DFT results

We ran DFT (r2SCAN) on Sr2CuNiN2 in Pmmm, no. 47 and found that its magnitude of e²qQ/h at the Cu site is 47.4 MHz, its highest-frequency Cu NQR line is 23.7 MHz, its principal EFG component Vzz at the Ni site is -1.69 ×10²¹ V/m², its Ni-site field-gradient asymmetry parameter is 0.14, its magnitude of e²qQ/h at the Ni site is 6.62 MHz and its highest-frequency Ni NQR line is 3.32 MHz.

We ran DFT (r2SCAN) on LaRu2GeC in Cmcm, no. 63 and found that its magnitude of e²qQ/h at the Ru site is 67.3 MHz, its highest-frequency Ru NQR line is 18.9 MHz, its principal EFG component Vzz at the Ge site is 2.49 ×10²¹ V/m², its Ge-site field-gradient asymmetry parameter is 0.47, its magnitude of e²qQ/h at the Ge site is 11.8 MHz and its highest-frequency Ge NQR line is 1.93 MHz.

When ScHf2Cu4Si4 in Immm, no. 71 is calculated with DFT (r2SCAN), the magnitude of e²qQ/h at the Hf site is 689 MHz, the highest-frequency Hf NQR line is 143 MHz, the principal EFG component Vzz at the Cu site is -1.79 ×10²¹ V/m², the Cu-site field-gradient asymmetry parameter is 0.47, the magnitude of e²qQ/h at the Cu site is 9.55 MHz and the highest-frequency Cu NQR line is 4.94 MHz.

When KH2C10O8S4 in P-1, no. 2 is calculated with DFT (r2SCAN), the magnitude of e²qQ/h at the H site is 0.033 MHz and the highest-frequency H NQR line is 0.033 MHz.

We ran DFT (r2SCAN) on ZnMnN in Cm, no. 8 and found that its magnitude of e²qQ/h at the Mn site is 24.8 MHz, its highest-frequency Mn NQR line is 7.26 MHz, its principal EFG component Vzz at the N site is -0.71 ×10²¹ V/m², its N-site field-gradient asymmetry parameter is 0.27, its magnitude of e²qQ/h at the N site is 0.349 MHz and its highest-frequency N NQR line is 0.285 MHz.

We ran DFT (r2SCAN) on GdScO2 in R-3m and found that its magnitude of e²qQ/h at the Sc site is 78.6 MHz, its highest-frequency Sc NQR line is 16.8 MHz, its principal EFG component Vzz at the O site is -1.65 ×10²¹ V/m², its O-site field-gradient asymmetry parameter is 0.00, its magnitude of e²qQ/h at the O site is 1.02 MHz and its highest-frequency O NQR line is 0.307 MHz.

We ran DFT (r2SCAN) on Hf2VCr3 in R-3m, no. 166 and found that its magnitude of e²qQ/h at the V site is 1.77 MHz, its highest-frequency V NQR line is 0.379 MHz, its principal EFG component Vzz at the Cr site is 1.09 ×10²¹ V/m², its Cr-site field-gradient asymmetry parameter is 0.68, its magnitude of e²qQ/h at the Cr site is 3.97 MHz and its highest-frequency Cr NQR line is 2.13 MHz.

When V2MoFe in P4/mmm is calculated with DFT (r2SCAN), the magnitude of e²qQ/h at the Mo site is 3.08 MHz, the highest-frequency Mo NQR line is 0.925 MHz, the principal EFG component Vzz at the Fe site is 2.24 ×10²¹ V/m² and the Fe-site field-gradient asymmetry parameter is 0.00.

When Na3Ba2SrAs2P in Amm2, no. 38 is calculated with r²SCAN+rVV10, the magnitude of e²qQ/h at the Sr site is 37.2 MHz, the highest-frequency Sr NQR line is 6.19 MHz, the principal EFG component Vzz at the As site is -3.09 ×10²¹ V/m², the As-site field-gradient asymmetry parameter is 0.84, the magnitude of e²qQ/h at the As site is 23.2 MHz and the highest-frequency As NQR line is 12.9 MHz.

We ran r²SCAN+rVV10 on RbCmS4 in P4/nbm, no. 125 and found that its magnitude of e²qQ/h at the S site is 43.0 MHz and its highest-frequency S NQR line is 21.5 MHz.

When MgMnZn4 in F-43m is calculated with DFT (r2SCAN), the magnitude of e²qQ/h at the Mn site is 3.74 MHz, the highest-frequency Mn NQR line is 1.12 MHz, the principal EFG component Vzz at the Zn site is -1.27 ×10²¹ V/m², the Zn-site field-gradient asymmetry parameter is 0.96, the magnitude of e²qQ/h at the Zn site is 3.76 MHz and the highest-frequency Zn NQR line is 1.00 MHz.

When Ca2NiRh4Sb3 in P-4m2, no. 115 is calculated with DFT (r2SCAN), the magnitude of e²qQ/h at the Ni site is 2.04 MHz and the highest-frequency Ni NQR line is 1.02 MHz.